- Ba5Ti4MoO15 [Cmmm, no. 65]: r2SCAN+U mean Bader basin volume (Ba) 20.4 Å³, mean Bader basin volume (Ti) 7.0 Å³, mean Bader basin volume (Mo) 10.2 Å³, mean Bader basin volume (O) 12.2 Å³
- La3ZnGaSe7 [P63, no. 173]: r2SCAN+rVV10 mean Bader basin volume (La) 21.7 Å³, mean Bader basin volume (Zn) 14.6 Å³, mean Bader basin volume (Ga) 13.4 Å³, mean Bader basin volume (Se) 31.1 Å³
- SnSbO2Br [Cmcm]: DFT-r2SCAN mean Bader basin volume (Sn) 20.1 Å³, mean Bader basin volume (Sb) 18.5 Å³, mean Bader basin volume (O) 13.2 Å³, mean Bader basin volume (Br) 31.4 Å³
- WFe5 [P4/mmm, no. 123]: DFT-r2SCAN mean Bader basin volume (W) 15.2 Å³, mean Bader basin volume (Fe) 11.7 Å³
- Fe2RhCu [I4/mmm, no. 139]: DFT-r2SCAN mean Bader basin volume (Fe) 10.9 Å³, mean Bader basin volume (Rh) 16.5 Å³, mean Bader basin volume (Cu) 11.7 Å³
- Y3Pd7Ga4 [C2/m, no. 12]: DFT-r2SCAN mean Bader basin volume (Y) 15.1 Å³, mean Bader basin volume (Pd) 20.2 Å³, mean Bader basin volume (Ga) 15.4 Å³
- RbAg2Cd2Cl7 [I4/mmm]: r2SCAN+rVV10 mean Bader basin volume (Rb) 30.2 Å³, mean Bader basin volume (Ag) 18.4 Å³, mean Bader basin volume (Cd) 15.6 Å³, mean Bader basin volume (Cl) 28.8 Å³
- Ba4Ca5 [I4/mmm, no. 139]: DFT-r2SCAN mean Bader basin volume (Ba) 47.8 Å³, mean Bader basin volume (Ca) 57.4 Å³
- Rb3PbNp2O9 [P-3m1]: r2SCAN+U mean Bader basin volume (Rb) 22.2 Å³, mean Bader basin volume (Pb) 16.6 Å³, mean Bader basin volume (Np) 14.1 Å³, mean Bader basin volume (O) 14.4 Å³
- Magnéli phase Ti6O11: r2SCAN+U mean Bader basin volume (Ti) 7.3 Å³, mean Bader basin volume (O) 12.5 Å³
- Ce4CO3 [R-3m, no. 166]: DFT-r2SCAN mean Bader basin volume (Ce) 19.3 Å³, mean Bader basin volume (C) 16.0 Å³, mean Bader basin volume (O) 12.5 Å³
- RbTlCaBr6 [P-31c, no. 163]: r2SCAN+rVV10 mean Bader basin volume (Rb) 29.7 Å³, mean Bader basin volume (Tl) 19.6 Å³, mean Bader basin volume (Ca) 13.8 Å³, mean Bader basin volume (Br) 43.0 Å³